Computed values

YAuZn2 (Cmcm) by r²SCAN => σ_abs/V for a small spherical nanoparticle in water at λ = 400–700 nm 18 μm²/μm³, σ_abs/V for a small spherical nanoparticle in water at λ = 700–1350 nm 5.9 μm²/μm³
Ta2Ni2Ir (P4/mbm) by r²SCAN => σ_abs/V for a small spherical nanoparticle in water at λ = 400–700 nm 8.0 μm²/μm³, σ_abs/V for a small spherical nanoparticle in water at λ = 700–1350 nm 3.6 μm²/μm³
MgPd8Sn2 (Immm) by r²SCAN => σ_abs/V for a small spherical nanoparticle in water at λ = 400–700 nm 19 μm²/μm³, σ_abs/V for a small spherical nanoparticle in water at λ = 700–1350 nm 4.8 μm²/μm³
Ca2CoRh2Ir2B4 (Fmmm) by r²SCAN => σ_abs/V for a small spherical nanoparticle in water at λ = 400–700 nm 15 μm²/μm³, σ_abs/V for a small spherical nanoparticle in water at λ = 700–1350 nm 4.6 μm²/μm³
Mg5Pd2 (Ibam) by r²SCAN => σ_abs/V for a small spherical nanoparticle in water at λ = 400–700 nm 24 μm²/μm³, σ_abs/V for a small spherical nanoparticle in water at λ = 700–1350 nm 1.6 μm²/μm³
Pt2PdGa (Fmmm) by r²SCAN => σ_abs/V for a small spherical nanoparticle in water at λ = 400–700 nm 13 μm²/μm³, σ_abs/V for a small spherical nanoparticle in water at λ = 700–1350 nm 4.3 μm²/μm³
La2Ir2Pt2P3 (I-4m2) by r²SCAN => σ_abs/V for a small spherical nanoparticle in water at λ = 400–700 nm 11 μm²/μm³, σ_abs/V for a small spherical nanoparticle in water at λ = 700–1350 nm 3.9 μm²/μm³
Au2ZnAl2 (Pmmn) by r²SCAN => σ_abs/V for a small spherical nanoparticle in water at λ = 400–700 nm 17 μm²/μm³, σ_abs/V for a small spherical nanoparticle in water at λ = 700–1350 nm 4.5 μm²/μm³
SmAgAs2 (Pnma) by r²SCAN => σ_abs/V for a small spherical nanoparticle in water at λ = 400–700 nm 12 μm²/μm³, σ_abs/V for a small spherical nanoparticle in water at λ = 700–1350 nm 3.5 μm²/μm³
BaNiSn (Pnma) by r²SCAN => σ_abs/V for a small spherical nanoparticle in water at λ = 400–700 nm 24 μm²/μm³, σ_abs/V for a small spherical nanoparticle in water at λ = 700–1350 nm 9.1 μm²/μm³
Zr4CoAl (I422) by r²SCAN => σ_abs/V for a small spherical nanoparticle in water at λ = 400–700 nm 17 μm²/μm³, σ_abs/V for a small spherical nanoparticle in water at λ = 700–1350 nm 4.6 μm²/μm³
MoNiIr2 (I4/mmm) by r²SCAN => σ_abs/V for a small spherical nanoparticle in water at λ = 400–700 nm 6.1 μm²/μm³, σ_abs/V for a small spherical nanoparticle in water at λ = 700–1350 nm 3.5 μm²/μm³
Ca3CuGa3 (C2/m) by r²SCAN => σ_abs/V for a small spherical nanoparticle in water at λ = 400–700 nm 26 μm²/μm³, σ_abs/V for a small spherical nanoparticle in water at λ = 700–1350 nm 5.9 μm²/μm³
V3WIr4 (Cmmm) by r²SCAN => σ_abs/V for a small spherical nanoparticle in water at λ = 400–700 nm 7.3 μm²/μm³, σ_abs/V for a small spherical nanoparticle in water at λ = 700–1350 nm 4.2 μm²/μm³
Zr5AlPb3 (P63/mcm) by r²SCAN => σ_abs/V for a small spherical nanoparticle in water at λ = 400–700 nm 13 μm²/μm³, σ_abs/V for a small spherical nanoparticle in water at λ = 700–1350 nm 5.0 μm²/μm³
La2PdSi3 (Imm2) by r²SCAN => σ_abs/V for a small spherical nanoparticle in water at λ = 400–700 nm 15 μm²/μm³, σ_abs/V for a small spherical nanoparticle in water at λ = 700–1350 nm 5.7 μm²/μm³
ThNiAs (I41md) by r²SCAN => σ_abs/V for a small spherical nanoparticle in water at λ = 400–700 nm 14 μm²/μm³, σ_abs/V for a small spherical nanoparticle in water at λ = 700–1350 nm 5.4 μm²/μm³
Ba2Pt4ZnSb3 (P-4m2) by r²SCAN => σ_abs/V for a small spherical nanoparticle in water at λ = 400–700 nm 23 μm²/μm³, σ_abs/V for a small spherical nanoparticle in water at λ = 700–1350 nm 7.6 μm²/μm³
MnB2 (Pmmn) by r²SCAN => σ_abs/V for a small spherical nanoparticle in water at λ = 400–700 nm 8.9 μm²/μm³, σ_abs/V for a small spherical nanoparticle in water at λ = 700–1350 nm 4.6 μm²/μm³
Ti4Mn3Au (P4/mmm) by r²SCAN => σ_abs/V for a small spherical nanoparticle in water at λ = 400–700 nm 11 μm²/μm³, σ_abs/V for a small spherical nanoparticle in water at λ = 700–1350 nm 4.5 μm²/μm³
NiZn2 (P4/mmm) by r²SCAN => σ_abs/V for a small spherical nanoparticle in water at λ = 400–700 nm 24 μm²/μm³, σ_abs/V for a small spherical nanoparticle in water at λ = 700–1350 nm 6.4 μm²/μm³
La2Rh4Ge3P (P-4m2) by r²SCAN => σ_abs/V for a small spherical nanoparticle in water at λ = 400–700 nm 19 μm²/μm³, σ_abs/V for a small spherical nanoparticle in water at λ = 700–1350 nm 6.3 μm²/μm³
AuSn3Se4 (I4/mmm) by r2SCAN+rVV10 => σ_abs/V for a small spherical nanoparticle in water at λ = 400–700 nm 11 μm²/μm³, σ_abs/V for a small spherical nanoparticle in water at λ = 700–1350 nm 3.5 μm²/μm³
Mg3AgZn2 (P4/mmm) by r²SCAN => σ_abs/V for a small spherical nanoparticle in water at λ = 400–700 nm 6.9 μm²/μm³, σ_abs/V for a small spherical nanoparticle in water at λ = 700–1350 nm 1.5 μm²/μm³